compound; symmetry; theory; volume of the conventional unit cell [Å³]; number of formula units Z
antiperovskite Ba3SnO; Pm-3m; revTPSS; 161.4; 1